{"formula": "VRh6Ir", "sg": "P4/mmm", "xc": "DFT-r2SCAN", "hull distance [meV per atom]": 58, "atomization energy per atom [eV atom⁻¹]": 5.73, "DOS at E_F [per eV per atom]": 1.02, "γ_bare [mJ/(mol K²)]": 19.12, "crystallographic density D_x [g/cm3]": 13.08, "spin-orbit-corrected formation energy per atom [eV atom⁻¹]": -0.187}
{"formula": "NbNiB2", "sg": "#62", "xc": "DFT-r2SCAN", "vibrational entropy S_vib at T = 50 K [J/(mol K)]": 1.6, "vibrational entropy S_vib at T = 100 K [J/(mol K)]": 11.6, "vibrational entropy S_vib at T = 200 K [J/(mol K)]": 38.8, "vibrational entropy S_vib at T = 298 K [J/(mol K)]": 64.0, "vibrational entropy S_vib at T = 600 K [J/(mol K)]": 122.0, "vibrational entropy S_vib at T = 1000 K [J/(mol K)]": 170.0}
{"formula": "Zr6VNiO2", "sg": "Amm2", "xc": "PBEsol+DMFT", "Sommerfeld coefficient γ [mJ/(mol K²)]": 37.74}
{"formula": "La3Co2Al3", "sg": "#12", "xc": "DFT-r2SCAN", "hull distance [meV per atom]": 60, "atomization energy per atom [eV atom⁻¹]": 4.34, "DOS at E_F [per eV per atom]": 0.49, "γ_bare [mJ/(mol K²)]": 9.12, "crystallographic density D_x [g/cm3]": 5.74}